Simulation summary

With HSEsol+SOC, we obtain for ScBiO3 (P21/c) a computed smallest direct gap of 3.767 eV.
Calculations on indium orthoniobate (InNbO4) (P21/c) with PBEsol0 yield a computed smallest direct gap of 4.223 eV.
Calculations on AgBiSF2 (Cmcm) with LDA yield a computed smallest direct gap of 2.422 eV.
With DD-RSH-CAM, we obtain for C17H22B10 (P-1) (at 0.5 GPa) a computed smallest direct gap of 3.775 eV.
Calculations on TiGe2O6 (P-31m) with r2SCANh yield a computed smallest direct gap of 3.818 eV.
Calculations on CsAuMgTe2 (Cmme) (+3% biaxial strain in the (010) plane) with WC yield a computed smallest direct gap of 2.376 eV.
With GW (G0W0@PBEsol), we obtain for zinc-blende BeS (F-43m) (+2% biaxial strain in the (110) plane) a computed smallest direct gap of 6.647 eV.
Calculations on K2PdS2 (Immm) with HSE06 yield a computed smallest direct gap of 2.834 eV.